r2SCAN gives O₄TaZr (space group P2₁/c, monoclinic) a cell volume V (Z = 2) of 148.1 Å³.